DFT results

We ran r²SCAN on tetragonal Y$_{4}$ZnIn (P4/mmm) and found that its absolute value of eQV_zz/h at the indium nucleus is 145 MHz and its highest-frequency In NQR line is 24.2 MHz.